Q: What does r2SCAN+rVV10 give for K₃Re₂OBr₁₀ [I422, tetragonal]?
A: The pressure derivative of the band gap is -21.4 meV/GPa, the theoretical bandgap volume deformation potential α_V is 0.43 eV, the theoretical dE_g^dir/d ln V is 0.18 eV, the volume scaling exponent of the magnetic moment is 0.33 and the bulk modulus −V(∂P/∂V) is 19.9 GPa.

Q: What does r2SCAN+rVV10 give for C₁₆H₃₀CrO₄P₂ [P1̄, triclinic]?
A: The E_hull is 162 meV/atom, the crystal binding energy relative to isolated atoms is 4.37 eV/atom and the mass density is 1.42 g/cm3.